Simulation summary

With PET-MAD-S 1.6 (machine-learned potential), we obtain for SrCaMgPSb (space group Cmc21) a volume of the unit cell of 569.9 Å³ and a number of atoms in the cell of 20.
With DFT-PBEsol, we obtain for TiNbGe (space group I4/mmm) a unit cell volume (Z = 4) of 198.6 Å³.
Calculations on Zr8Ir5RhCo2 (space group Cm) with DFT-PBEsol yield a unit cell volume of 556.4 Å³ and a number of atoms in the cell of 32.
With DFT-PBEsol, we obtain for Ni4Pd4Cu (space group I4/mmm) a unit cell volume (Z = 2) of 224.1 Å³.
Calculations on AlB3N4 (space group P-6m2) with PBE+D3(BJ) yield a volume of the unit cell (Z = 1) of 85.27 Å³ and a volume per atom of 10.66 Å³.
Calculations on Hf5VC4 (space group P-3m1) with DFT-PBEsol yield a cell volume V (10 atoms) of 140.8 Å³.
With rVV10, we obtain for BaMnSi (space group P4/nmm) a unit-cell volume (Z = 2) of 163.9 Å³.
Calculations on PdPt5Sn8 (space group P2/m) with MACE-MPA-0 (machine-learned potential) yield a cell volume (14 atoms) of 306.1 Å³.
Calculations on Sr2Bi2O2S3 (space group C2/m) with DFT-PBEsol yield a conventional cell volume of 399.7 Å³ and a number of atoms in the cell of 18.
Calculations on LiCuAl2Se2S2 (space group C2) with r2SCAN-L yield a unit cell volume (Z = 2) of 326.3 Å³.
With DFT (r2SCAN), we obtain for RbBaHfTaO6 (space group Cmcm) a conventional cell volume of 596.8 Å³ and a number of atoms in the cell of 40.
With PET-OMat-S (machine-learned potential), we obtain for Nb2CN (space group I41/amd) a volume of the unit cell of 181.3 Å³ and a number of formula units Z of 4.
Calculations on LaLuTi2O6 (space group P4/mmm) with MACE-MPA-0 (machine-learned potential) yield a unit cell volume of 118.9 Å³ and a number of atoms in the cell of 10.
With r2SCAN+rVV10, we obtain for C2H4O2SeS (space group Pc) a unit cell volume of 227.2 Å³ and a number of formula units Z of 2.
With DFT-PBEsol, we obtain for BaNi2Ga5 (space group Immm) a cell volume of 282.6 Å³ and a number of formula units Z of 2.
Calculations on Zr7C4O2N2 (space group P-3m1) with DFT (r2SCAN) yield a volume of the conventional unit cell of 197.7 Å³ and a number of formula units Z of 1.
With MACE-MPA-0 (machine-learned potential), we obtain for Zr2Ga (space group I4/mcm) a volume of the conventional unit cell of 244.1 Å³, a number of atoms in the cell of 12 and a volume per atom of 20.34 Å³.
Calculations on MoReS4 (space group Cm) with DFT (LDA) yield a cell volume V (Z = 2) of 199.5 Å³ and a volume per atom of 16.63 Å³.
Calculations on LiAgNb2N3F3 (space group C2) with DFT (r2SCAN) yield a volume of the unit cell of 256.2 Å³ and a number of formula units Z of 2.
Calculations on PbSnSTe (space group R3m) with PET-OMat-S (machine-learned potential) yield a cell volume V (hexagonal axes, Z = 3) of 359.9 Å³.
With DFT-PBEsol, we obtain for Fe3Ni2 (space group C2/m) a unit-cell volume of 109.0 Å³ and a number of atoms in the cell of 10.
With r2SCAN+U, we obtain for trititanium pentaoxide (space group Cc) a cell volume V (Z = 4) of 349.8 Å³ and a volume per atom of 10.93 Å³.
Calculations on Al2AsSb (space group R3m) with DFT-PBEsol yield a unit cell volume (hexagonal axes) of 311.0 Å³ and a number of formula units Z of 3.
Calculations on Sc2Ti2O7 (space group Fd-3m) with DFT-PBEsol yield a unit-cell volume of 926.2 Å³ and a number of formula units Z of 8.